We ran DFT (LDA) on Tl2MgSrCl6 (R-3) and found that its unit-cell volume (hexagonal axes) is 792.2 Å³ and its number of atoms in the cell is 30.